Simulation summary

Crystal, Symmetry, System, Functional, Result
MgTe, R-3m, "Bi dopant on a Mg site, 1 in 14", r2SCAN+D3(BJ), a 4.653 angstrom; lattice parameter c 21.36 angstrom; mean distance between the dopant and its 4 nearest neighbours 3.139 angstrom; ΔV_atom/V_atom 1.519 %
BaZnO2, Cmcm, -, r2SCAN, a 3.479 angstrom; unit cell dimension b 11.99 angstrom; lattice parameter c 5.954 angstrom; density ρ 6.277 g/cm^3; average nearest-neighbor distance ⟨dNN⟩ 2.175 angstrom; minimum first-shell coordination distance d_min of O 1.972 angstrom